Bi2 Ge1 O5 [Cmc21, orthorhombic], electrons as charge carriers
functional: r²SCAN + spin-orbit coupling
600 K Seebeck coefficient when doped to 1e+18 carriers per cubic centimeter: -539 μV K⁻¹
600 K Seebeck coefficient when doped to 1e+19 carriers per cubic centimeter: -343 μV K⁻¹
600 K Seebeck coefficient when doped to 1e+20 carriers per cubic centimeter: -162 μV K⁻¹
600 K Seebeck coefficient when doped to 1e+21 carriers per cubic centimeter: -29 μV K⁻¹